Computed values

crystal	symmetry	case	functional	remark	energy of H2's fragments side by side by a learned potential, which relaxed the structures [eV]
Sc3TiTa4C8	R-3m	(01-12) surface	PET-MAD, on structures that it relaxed and DFT didn't	on the ScTaC2 side of (01−12), next to C	-1.51